{"formula": "SrBa₂As₂", "sg": "P2₁/c, #14", "xc": "r²SCAN+rVV10 and r²SCAN", "hole Frohlich coupling": 2.69, "hole polaron binding [meV]": 47, "hole polaron mass [m_e]": 2.3, "mean longitudinal polar phonon [meV]": 17}
{"formula": "Dy2SiO4Se", "sg": "Pbcm", "xc": "r2SCAN", "hole Frohlich coupling": 4.46, "hole polaron binding [meV]": 198, "mean longitudinal polar phonon [meV]": 41}